Calculated properties

Ta4SbC2As [P-6m2]; rev-vdW-DF2; volume of the unit cell (Z = 1) 120.6 Å³